{"compound": "V11SiO24", "space_group": "P-1, triclinic", "method": "r2SCAN+U", "density [g/cm³]": 4.64, "energy above competing phases [meV/atom]": 26}